Computed values

La4Au2In5 in P2/m by r²SCAN => electrons per atom (filled shells, La 5d) 2.2, band centre from the Fermi level (filled shells, La 5d) -2.17 eV, electrons per atom (filled shells, La 4f) 0.2, band centre from the Fermi level (filled shells, La 4f) -1.50 eV, electrons per atom (filled shells, Au 5d) 9.5, band centre from the Fermi level (filled shells, Au 5d) -5.03 eV
MnRhZn2 in I4/mmm by r²SCAN => electrons per atom (filled shells, Mn 3d) 5.6, band centre from the Fermi level (filled shells, Mn 3d) -3.30 eV, electrons per atom (filled shells, Rh 4d) 8.7, band centre from the Fermi level (filled shells, Rh 4d) -2.55 eV, electrons per atom (filled shells, Zn 3d) 10, band centre from the Fermi level (filled shells, Zn 3d) -7.56 eV
Pd13B2 in P-1 by r²SCAN => electrons per atom (filled shells, Pd 4d) 9.3, band centre from the Fermi level (filled shells, Pd 4d) -2.50 eV, electrons per atom (filled shells, B 2p) 2.2, band centre from the Fermi level (filled shells, B 2p) -4.96 eV
MgAg6In in Amm2 by r²SCAN => electrons per atom (filled shells, Ag 4d) 9.8, band centre from the Fermi level (filled shells, Ag 4d) -5.16 eV, electrons per atom (filled shells, In 5s) 1.4, band centre from the Fermi level (filled shells, In 5s) -6.21 eV, electrons per atom (filled shells, In 5p) 2.9, band centre from the Fermi level (filled shells, In 5p) -3.31 eV